Compound, Space group, Theory, Cell volume V [Å³], Number of formula units Z, Volume per atom [Å³]
NaSnSb, P6_3mc, PBE, 195.1, 2, 32.52